Computed values

## Al2O3 [R3m]
PBEsol results
unit cell volume (hexagonal axes, 15 atoms): 136.8 Å³
volume per atom: 9.122 Å³

## SrRh2As2 [I4/mmm]
r2SCAN results
volume of the conventional unit cell (10 atoms): 199.2 Å³

## Zr<sub>2</sub>VWCo<sub>2</sub>Si<sub>4</sub> [C222]
PBEsol results
cell volume (20 atoms): 292.8 Å³

## K2TlAg3S3 [Cmcm]
r²SCAN+rVV10 results
cell volume (36 atoms): 919.8 Å³

## Ra3PbO5 [P4/ncc]
r2SCAN results
cell volume V (36 atoms): 760.7 Å³
volume per atom: 21.13 Å³

## BaFe2P2 [I4/mmm]
PBEsol results
unit cell volume: 172.0 Å³
number of formula units Z: 2
volume per atom: 17.20 Å³

## cobalt (Co) [Fm-3m]
EAM (force field) results
cell volume V (4 atoms): 44.70 Å³

## Li<sub>2</sub>VO<sub>3</sub> [C2/m]
r2SCAN results
unit cell volume (24 atoms): 204.2 Å³
volume per atom: 8.510 Å³

## spinel magnesium indium oxide [Fd-3m]
PET-MAD-S 1.6 (machine-learned potential) results
cell volume V (Z = 8): 713.9 Å³

## YbCu [Pnma]
r2SCAN results
unit cell volume (Z = 4): 172.2 Å³
volume per atom: 21.53 Å³

## AgICl<sub>6</sub> [Fm-3m]
PBEsol results
unit cell volume (32 atoms): 1044 Å³

## SrZnAlSi<sub>2</sub> [P3m1]
SevenNet-l3i5 (machine-learned potential) results
unit cell volume: 113.9 Å³
number of atoms in the cell: 5